DFT results

At the DFT (PBEsol) level, Heusler Co2MnTi (space group Fm-3m) shows a total magnetic moment of 4.93 μB/formula unit.
According to r2SCAN meta-GGA, hexagonal BaSn3O4 (space group P-62c) has a magnetic moment of 0.00 μB/formula unit.
According to HSE06+D3, monoclinic SnMoO2 (space group C2/m) has a net moment of 0.00 μB/formula unit.
At the r2SCAN+rVV10 level, monoclinic LiGaGe2Si5As2 (space group P2_1/m) shows a magnetic moment per formula unit of 0.00 μB.
According to HSE06 hybrid DFT, monoclinic rubidium dititanate (space group C2/m) has a magnetic moment per formula unit of 0.00 μB.
At the r2SCAN meta-GGA level, hexagonal YSi3 (space group P-6m2) shows a net magnetic moment of 0.00 μB/formula unit.
At the r2SCAN+D4 level, monoclinic BiHgO2Br (space group P2_1/m) shows a M_tot of 0.00 μB per formula unit.
At the r2SCANh level, monoclinic Ag8Ge3SiSe4S8 (space group Cm) shows a magnetic moment per formula unit of 0.00 μB.
At the DFT (PBE) level, tetragonal La2FeVO6 (space group P4/mmm) (remark: another spin order may be lower) shows a total magnetic moment per formula unit of 3.96 μB.
At the r2SCAN meta-GGA level, orthorhombic LuNi4Al (space group Cmmm) shows a net moment of 0.00 μB/formula unit.
According to r2SCAN meta-GGA, triclinic CrTe7O16 (space group P1) has a magnetic moment of 0.00 μB/formula unit.
At the DFT (PBEsol) level, La2Zn5Si3 (space group P4mm) shows a total magnetic moment of 0.00 μB/formula unit.
At the r2SCAN meta-GGA level, rhombohedral NbAsSeS (space group R-3m) (remark: the magnetic order is undecided) shows a magnetic moment of 0.82 μB/formula unit.
According to r2SCAN+rVV10, Tl3SrCl5 (space group Cm) has a total magnetic moment per formula unit of 0.00 μB.
According to rev-vdW-DF2, tetragonal zinc imide (space group P4/nmm) has a net moment per formula unit of 0.00 μB.
At the r2SCAN meta-GGA level, monoclinic Sr8PdGa2 (space group C2/m) shows a total magnetic moment of 0.50 μB/formula unit.
At the r2SCAN meta-GGA level, hexagonal CdZn3O4 (space group P6_3mc) shows a total spin moment of 0.00 μB/formula unit.
According to r2SCAN meta-GGA, cubic caesium hexafluoromanganate(IV) (space group Fm-3m) has a total magnetic moment of 3.00 μB/formula unit.
At the r2SCAN meta-GGA level, FeCo2 (space group I4/mmm) shows a magnetic moment of 6.56 μB/formula unit.
According to DFT (PBEsol), monoclinic TiMnAu6 (space group C2/m) has a net magnetic moment of 4.35 μB/formula unit.
At the DFT (PBEsol) level, Mg2Hf3 (space group P-3m1) shows a magnetic moment of 0.00 μB/formula unit.
At the r2SCAN meta-GGA level, rhombohedral Ca7Ru2O12 (space group R32) shows a total spin moment of 0.00 μB per formula unit.
At the r2SCAN meta-GGA level, Ti18BC15 (space group C2/m) shows a magnetic moment per formula unit of 0.00 μB.
At the r2SCAN meta-GGA level, tetragonal Li2(BF4)F (space group I4_1/amd) shows a total magnetic moment of 0.00 μB/formula unit.
At the r2SCAN+U+rVV10 level, MnWI5 (space group Cmme) shows a net moment per formula unit of 0.00 μB.
According to r2SCAN meta-GGA, cubic MgIr2Al (space group Fm-3m) has a magnetic moment per formula unit of 0.00 μB.
At the LDA (VWN) level, tetragonal Hf2CrRh (space group P4/mmm) shows a total magnetic moment of 0.00 μB per formula unit.
At the r2SCAN+U level, monoclinic La4Ti5Si4O22 (space group C2/m) (remark: the magnetic order is undecided) shows a net magnetic moment of 2.00 μB per formula unit.
According to HSEsol, orthorhombic AgInTeS (space group I2_12_12_1) has a total magnetic moment per formula unit of 0.00 μB.
According to r2SCAN meta-GGA, orthorhombic CrMoRu6Al4 (space group Amm2) (remark: another spin order may be lower) has a net moment per formula unit of 1.95 μB.
According to DFT (PBE), orthorhombic TiNbVN3 (space group Imm2) (remark: another spin order may be lower) has a net magnetic moment of 0.68 μB per formula unit.
According to r2SCAN meta-GGA, monoclinic Pt3AgO (space group C2/m) (remark: the magnetic order is undecided) has a net magnetic moment of 0.1 μB per formula unit.